Calculated properties

PBE+U run on Li2FeGe2O6 (space group Fdd2) (remark: another spin order may be lower) finished: net magnetic moment = 4.00 μB per formula unit
HSEsol run on Rb24PbCd7I40 (space group I-4m2) finished: magnetic moment = 0.00 μB per formula unit
r2SCAN+rVV10 run on NbMoO5Br (space group Cm) finished: total spin moment = 0.00 μB per formula unit
r2SCAN run on HfFeCu2 (space group R3m) finished: net moment = 1.19 μB/formula unit
MS2 run on Ni2TiIn (space group Fm-3m) finished: total spin moment = 0.1 μB/formula unit
r2SCAN run on Ir3ZnB2 (space group Pmmm) finished: total magnetic moment = 0.00 μB per formula unit
OFR2 run on Sr2Co3O5 (space group Immm) (remark: another spin order may be lower) finished: magnetic moment = 6.99 μB per formula unit
r2SCAN run on LiLa2US6 (space group P2_1/c) finished: total magnetic moment = 0.00 μB per formula unit